{"formula": "KAsTeS", "sg": "Cc", "xc": "r2SCAN+rVV10", "magnetic moment [μB per atom]": 0.00}
{"formula": "Y2Ir3ZnGe4", "sg": "P-4m2", "xc": "DFT-r2SCAN", "interband ε2 (0.5 eV)": 70, "interband ε2 (0.75 eV)": 52, "interband ε2 (1 eV)": 35, "interband ε2 (1.25 eV)": 24, "interband ε2 (1.5 eV)": 20, "interband ε2 (2 eV)": 11}